1. KLa2Te3 (Immm): r2SCAN+rVV10 theoretical density 5.43 g/cm^3, decomposition energy ΔEd (compound minus competing phases) 33 meV atom⁻¹, cohesive energy Ec 4.56 eV/atom, DOS at the Fermi level 0.44 per eV per atom
2. Cd4GeSiO8 (P2/m, #10), (010) in-plane biaxial strain of +0.8%: evGW0@r2SCAN calculated minimum direct band gap 2.115 eV
3. Ag2MgSiS4 (Fmm2, #42): mBJ median photon energy of the optical transitions 7.598 eV
4. KLi4NbO5 (P-1), Ba on K's site, in the growth that favours it most: r2SCAN with HSE06 band edges E_form at the VBM (q = +1) -3.37 eV, E_form at the VBM (q = 0) 1.34 eV
5. CuAu5Ag4 (P2/m, #10): GGA-PBEsol bulk elastic modulus 150 GPa
6. V2S5 (Pmmn, #59): B3PW91 calculated minimum direct band gap 1.811 eV, median photon energy of the optical transitions 4.028 eV
7. Ag6Zn3F14 (P3): r²SCAN magnetization M 0.00 μB/atom
8. VSnMnCl6 (P-31c, #163): r2SCAN+U+rVV10 heat of formation -1.44 eV/atom
9. K3Eu(BO3)2 (Pnnm): r²SCAN atomic volume 15.2 A^3/atom
10. CoTi4C2 (Cmcm, #63): r²SCAN orbital-resolved DOS at EF for Ti 3d (eV⁻¹ per Ti atom) 0.47, orbital-resolved DOS at EF for Co 3d (eV⁻¹ per Co atom) 0.36, orbital-resolved DOS at EF for C 2p (eV⁻¹ per C atom) 0.065
11. Nb8Co8HgSr15O48 (I-4, #82): r2SCAN+U modulus of elasticity in shear 109 GPa, Young modulus 273 GPa
12. PbFCl-type TbOCl, (100) facet, slab thickness = 5.8 Å: MACE-MPA-0 (machine-learned potential) surface energy per unit area 0.81 J/m2
13. IrNiSrBa (R3m, #160): r2SCAN+rVV10 average Bader volume of Ba 40.7 Å^3, average Bader volume of Sr 35.7 Å^3, average Bader volume of Ni 19.3 Å^3, average Bader volume of Ir 30.2 Å^3
14. Co3Mn2Th (P6/mmm, #191): r²SCAN bulk elastic modulus 128 GPa
15. Ni4Hf3Sb4 (I-42m, #121): r2SCAN shifted to the HSE06 gap calculated absorption onset relative to the band gap 0.50 eV, absorption threshold for vertical transitions at α = 10 μm⁻¹ 1.68 eV, absorption coefficient at 589 nm from direct transitions 37 per μm, ideal solar conversion efficiency of a 0.5 micron thick PV cell without phonon-assisted absorption 17.8 %
16. GaAu5Ba2 (I4mm, #107), (100) facet, slab thickness = 9.8 Å: r²SCAN mean nearest-neighbour (NN) spacing 2.753 Å, film thickness (nucleus to nucleus) 9.615 Å, minimum distance between any two atoms 2.501 Å
17. InMg3N3 (P63/mmc, #194): OFR2 atomic volume 14.4 A^3/atom
18. Pu2NiRbS4 (Cmcm, #63): r²SCAN magnetization M 1.12 μB/atom
19. ZnTeO4 (P2/c, #13): r²SCAN conduction-band effective mass 0.28 m_e
20. CdTl2GeTe4 (I-42m, #121), (110) facet, terminated by half a plane of Tl over Te, from the bulk band edges: HSE E_vac − E_VBM 4.35 eV
21. P6322 BaAl2O4(0001) on F-43m CdTe(110): r2SCAN+rVV10 with HSE06 band edges VBM of BaAl2O4 relative to CdTe -2.47 eV, CBM of BaAl2O4 relative to CdTe 1.88 eV
22. Ti2RhPt5 (Pbam): r²SCAN 3d-projected electron count per Ti site in the occupied bands 2.7, occupied Ti 3d band centre relative to EF -3.14 eV, 4d-projected electron count per Rh site in the occupied bands 8.3, occupied Rh 4d band centre relative to EF -2.92 eV, 5d-projected electron count per Pt site in the occupied bands 8.9, occupied Pt 5d band centre relative to EF -3.99 eV
23. defect chalcopyrite Ga2MnS4: r²SCAN mean Mn on-site force constant 112 N/m, mean Ga on-site force constant 183 N/m, mean S on-site force constant 147 N/m
24. AuHgNa2Br6 (P1, #1): HSE calculated band gap 1.24 eV